Simulation summary

According to DFT-PBEsol, hexagonal AuSbSr in P63/mmc, No. 194 has a unit-cell volume (Z = 2) of 164.0 Å³.

At the MS2 level, monoclinic ordered BiSeI0.75Br0.25 in Pm, No. 6 shows a volume of the unit cell (12 atoms) of 398.9 Å³.